Simulation summary

Formula, Space group, Theory, Result
C3RuTa4, R-3m, PBE, conventional cell volume (hexagonal axes) 302.6 Å³; number of atoms in the cell 24
PtTa5, P2/m, MACE-MPA-0 (machine-learned potential), conventional cell volume 106.8 Å³; number of formula units Z 1
LuTaYZr, Pmm2, r2SCAN, unit-cell volume 98.68 Å³; number of formula units Z 1
O12WY6, R-3, r²SCAN+rVV10, "unit cell volume (hexagonal axes, 57 atoms) 763.2 Å³"
Cl6In2LiV, R-3m, r²SCAN+U, volume of the conventional unit cell (hexagonal axes) 719.1 Å³; number of atoms in the cell 30
BrF2Na, P6_3/mmc, PET-MAD-S 1.6 (machine-learned potential), volume of the conventional unit cell 145.3 Å³; number of formula units Z 2; volume per atom 18.16 Å³
HfSSe, P-3m1, LDA, unit cell volume 131.7 Å³; number of atoms in the cell 6
Y2S3, C2/m, LDA, conventional cell volume 477.7 Å³; number of atoms in the cell 20
BeOsSi, Pnma, r2SCAN, volume of the conventional unit cell (12 atoms) 136.3 Å³; volume per atom 11.36 Å³
AsBi3Sb2Y6, C2, r2SCAN, unit-cell volume (Z = 2) 716.0 Å³
BrOY, P4/nmm, r²SCAN+D3(BJ), unit cell volume 120.8 Å³; number of atoms in the cell 6; volume per atom 20.13 Å³
InAlSiO4, Pnma, r²SCAN+rVV10, volume of the conventional unit cell 404.6 Å³; number of formula units Z 4; volume per atom 14.45 Å³
S4Sc2Sr, Pnma, r2SCAN, cell volume 607.9 Å³; number of formula units Z 4; volume per atom 21.71 Å³
Au11Mg6ReSc6Sn12, Pm, r2SCAN, conventional cell volume (36 atoms) 808.2 Å³
GaGe3N5, P6_3/m, r2SCAN, unit cell volume (Z = 6) 649.1 Å³
chalcopyrite CuGaS2, I-42d, PBE, volume of the conventional unit cell 311.2 Å³; number of formula units Z 4